First-principles data

* InGa2Te3 (space group C2/m), interstitial H: hybrid DFT (HSE06) (+/−) CTL above the VBM 1.06 eV, (+/−) CTL below the CBM 0.56 eV
* AgScS2 (space group P-3m1), P on S's site: r2SCAN with HSE06 band edges (0/−) CTL above the VBM 0.50 eV, (0/−) CTL below the CBM 1.44 eV
* barium disilicate (space group C2/c), K-for-Ba substitution, 8f (0.16, 0.45, 0.44): hybrid DFT (HSE06) (remark: further charges may be stable) (0/−) CTL above the VBM 0.73 eV, (0/−) CTL below the CBM 5.84 eV
* zinc-blende indium phosphide, Mg-for-In substitution next to a Cd-for-In substitution: hybrid DFT (HSE06) (−/2−) CTL above the VBM 0.27 eV, (−/2−) CTL below the CBM 1.08 eV
* IGZO (space group P2/m), H in an interstitial position next to a vacant Zn site, modeled as an ordered alloy: PBE0 (remark: the host may rearrange around v_Zn–H_i(+1)) (+/−) CTL above the VBM 1.23 eV
* magnesium tin nitride (space group I$\bar{4}$2d), H in an interstitial position: r2SCAN with HSE06 band edges (+/0) CTL above the VBM 2.15 eV, (+/0) CTL below the CBM 0.03 eV
* Bi1 Br1 O2 Sr1 (space group Cmcm), vacant Sr site: DD-RSH-CAM (remark: further charges may be stable) (4+/2+) CTL above the VBM 0.24 eV, (4+/2+) CTL below the CBM 5.03 eV, (2+/2−) CTL above the VBM 1.60 eV, (2+/2−) CTL below the CBM 3.67 eV
* indium(III) telluride (space group I4$_{1}$md), I-for-Te substitution, Wyckoff site 4a, x = 0, y = 0, z = 0.61: hybrid DFT (HSE06) (remark: further charges may be stable) (+/−) CTL above the VBM 1.23 eV, (+/−) CTL below the CBM 0.68 eV
* InSbS (space group C2/m), S vacancy: r2SCAN+rVV10 with HSE06 band edges (0/−) CTL above the VBM 1.13 eV, (0/−) CTL below the CBM 0.28 eV, (−/2−) CTL above the VBM 1.15 eV, (−/2−) CTL below the CBM 0.26 eV
* wurtzite gallium nitride (space group P6$_{3}$mc), P-for-N substitution next to an As-for-N substitution: hybrid DFT (HSE06) (2+/+) CTL above the VBM 0.98 eV, (2+/+) CTL below the CBM 2.22 eV, (+/0) CTL above the VBM 1.04 eV, (+/0) CTL below the CBM 2.15 eV
* P6 Rb4 Se18 Th2 (space group P$\bar{1}$), Sb-for-Se substitution, lattice site 2i, frac. coords [0.11, 0.27, 0.83]: r2SCAN+rVV10 with HSE06 band edges (+/0) CTL above the VBM 1.14 eV, (+/0) CTL below the CBM 1.19 eV, (0/−) CTL above the VBM 1.27 eV, (0/−) CTL below the CBM 1.06 eV
* Al1 Ge1 P1 Sr2 (space group P2$_{1}$/m), Ni-for-Al substitution: hybrid DFT (HSE06) (0/−) CTL above the VBM 0.24 eV, (0/−) CTL below the CBM 0.44 eV, (−/2−) CTL above the VBM 0.61 eV, (−/2−) CTL below the CBM 0.08 eV